First-principles data

r²SCAN run on NbNa4O4 (P2/c) finished: unit-cell volume = 505.4 Å³, number of formula units Z = 4
PET-MAD-S 1.6 (machine-learned potential) run on NiPdSi2 (P2_1/m) finished: conventional cell volume (Z = 2) = 107.1 Å³
PET-OMat-S (machine-learned potential) run on L12 Pt3Cr finished: cell volume V = 59.80 Å³, number of atoms in the cell = 4
PBEsol run on ordered ZnS0.6Se0.2Te0.2 (C222) finished: unit-cell volume (40 atoms) = 854.8 Å³, volume per atom = 21.37 Å³
r²SCAN run on Bi5InEu2 (I4/mmm) (remark: not the ground state) finished: unit cell volume = 489.5 Å³, number of atoms in the cell = 16
PBEsol run on Zn5Y (P6/mmm) finished: unit cell volume = 97.48 Å³, number of atoms in the cell = 6
r²SCAN run on Ni2VSi2 (Immm) finished: cell volume V (10 atoms) = 122.7 Å³, volume per atom = 12.27 Å³
r²SCAN+rVV10 run on CrCu3S3 (R-3) finished: unit cell volume (hexagonal axes, Z = 6) = 638.8 Å³
r²SCAN+rVV10 run on La3Pt3Bi4 (I-43d) finished: unit cell volume = 1052 Å³, number of atoms in the cell = 40, volume per atom = 26.31 Å³
MACE-MPA-0+D3(BJ) (machine-learned potential) run on cristobalite-type BPO4 (I-4) finished: unit cell volume (Z = 2) = 127.2 Å³
r²SCAN run on AlIn8 (I4/mmm) finished: cell volume (18 atoms) = 455.2 Å³
r²SCAN run on Hf2YKO6 (Amm2) finished: unit cell volume (20 atoms) = 272.8 Å³
r²SCAN run on AlY3O (Pm-3m) finished: unit cell volume (5 atoms) = 105.1 Å³
BEEF-vdW run on Ti2Se (P6_3/mmc) finished: conventional cell volume (Z = 2) = 106.2 Å³
r²SCAN+rVV10 run on Ga4Sb2S9 (P21/m) finished: cell volume (Z = 2) = 648.6 Å³, volume per atom = 21.62 Å³
LDA run on Al4TeSeS2 (P3m1) finished: unit cell volume = 189.2 Å³, number of formula units Z = 1
r²SCAN run on InBiBa2O6 (Fm-3m) finished: unit cell volume (Z = 4) = 606.0 Å³, volume per atom = 15.15 Å³
r²SCAN run on Bi2PbO6 (P-31m) finished: volume of the conventional unit cell (9 atoms) = 144.3 Å³
r²SCAN run on Si2SO3 (C2) finished: unit cell volume (Z = 2) = 199.2 Å³
r²SCAN run on AgCu5 (P-6m2) finished: unit cell volume = 75.47 Å³, number of formula units Z = 1
rVV10 run on MoHfSe2Te2 (P2/m) finished: unit-cell volume = 155.1 Å³, number of atoms in the cell = 6
r²SCAN run on Bi3PbMg5Li3 (R3m) finished: unit cell volume (hexagonal axes, 36 atoms) = 938.5 Å³, volume per atom = 26.07 Å³
r²SCAN+rVV10 run on C5H5N9 (P-1) finished: volume of the unit cell = 373.9 Å³, number of formula units Z = 2
r²SCAN+rVV10 run on BiPb2Tl (I4/mmm) finished: unit cell volume (Z = 2) = 245.0 Å³
r²SCAN+rVV10 run on NiCoTi2Ge2 (Pmc2_1) finished: volume of the unit cell (12 atoms) = 162.2 Å³
r²SCAN run on HfSc2YAs4 (P2/m) finished: volume of the conventional unit cell = 169.5 Å³, number of formula units Z = 1
EAM (force field) run on AlCu2Pt (R-3m) finished: volume of the conventional unit cell (hexagonal axes) = 310.8 Å³, number of atoms in the cell = 24
r²SCAN+rVV10 run on HgSnAs2 (I-42d) finished: cell volume V (16 atoms) = 449.4 Å³, volume per atom = 28.09 Å³
r²SCANh run on NiHfB2O6 (R-3) finished: volume of the conventional unit cell (hexagonal axes, 30 atoms) = 287.7 Å³, volume per atom = 9.590 Å³
BEEF-vdW run on GaInSSe (P6_3mc) finished: unit-cell volume = 226.0 Å³, number of formula units Z = 2, volume per atom = 28.25 Å³
r²SCAN run on LaYO2CN2 (P3m1) finished: cell volume = 107.0 Å³, number of formula units Z = 1
PBEsol run on MgZnGeSiAs4 (I-4) finished: unit-cell volume = 367.7 Å³, number of atoms in the cell = 16